Calculated properties

At the r²SCAN level, PuNi4 (C2/m) shows a unit cell volume of 406.5 Å³, a number of formula units Z of 6 and a volume per atom of 13.55 Å³.